Computed values

Formula & Space group & Method & Remark & Result \\
\hline
Ga4AlP5 & Imm2, no. 44 & GFN1-xTB (tight binding) & - & cell volume 445.2 Å³; number of formula units Z 2; volume per atom 22.26 Å³ \\
AuAgPb2 & Fm-3m & PBEsol & - & cell volume 365.5 Å³; number of formula units Z 4 \\
MgPbHg2S4 & I-42m, no. 121 & HISS & - & conventional cell volume 427.3 Å³; number of atoms in the cell 16; volume per atom 26.71 Å³ \\
In4SbAlN6 & P3m1, no. 156 & PET-MAD-S 1.6 (machine-learned potential) & - & unit cell volume 181.4 Å³; number of formula units Z 1 \\
GeHfO4 & P21/m & SevenNet-l3i5 (machine-learned potential) & doubtful & conventional cell volume (12 atoms) 217.4 Å³; volume per atom 18.11 Å³ \\
ZnInGaHfN4 & Pm, no. 6 & optB86b-vdW & - & cell volume V 108.8 Å³; number of formula units Z 1 \\
SrAl2Si2 & P-3m1 & PBE & - & cell volume 114.0 Å³; number of formula units Z 1 \\
BaAlSiH & P3m1, no. 156 & PBEsol & - & cell volume V 81.69 Å³; number of atoms in the cell 4; volume per atom 20.42 Å³ \\